Calculated properties

MACE-MPA-0 (machine-learned potential) gives NiSnC (F-43m) a volume of the conventional unit cell of 170.5 Å³ and a number of formula units Z of 4.